Simulation summary

HSE06 + spin-orbit coupling gives LiCaSb [Pnma] a undoped Seebeck coefficient with scattering by density of states (600 K) of 786 μV/K and a undoped Seebeck coefficient with scattering by density of states (900 K) of 519 μV/K.
r2SCAN + spin-orbit coupling gives MgCd2ZnTe4 [I-4] a undoped Seebeck coefficient with scattering by density of states (900 K) of -848 μV/K.
HSE06 + spin-orbit coupling gives beta-BaZn2P2 a undoped Seebeck coefficient with scattering by density of states (300 K) of -326 μV/K, a undoped Seebeck coefficient with scattering by density of states (600 K) of -264 μV/K and a undoped Seebeck coefficient with scattering by density of states (900 K) of -239 μV/K.
r2SCAN + spin-orbit coupling gives Cu2SnSeS2 [Cmc2_1] (remark: The undoped crystal's own electrons and holes change the coefficient by 10 μV/K or more up to 10¹⁹ per cm³ at 300 K, up to 10²⁰ at 600 K and up to 10²⁰ at 900 K, and the second set's often at heavier doping and lower temperature too. Those values, of which some even have their sign reversed, hang on the gap, and on giving electrons and holes the same relaxation time. r2SCAN usually makes a gap too narrow. HSE06 gives these bands a gap of 0.60 eV) a undoped Seebeck coefficient with scattering by density of states (300 K) of -53 μV/K, a undoped Seebeck coefficient with scattering by density of states (600 K) of -32 μV/K and a undoped Seebeck coefficient with scattering by density of states (900 K) of -25 μV/K.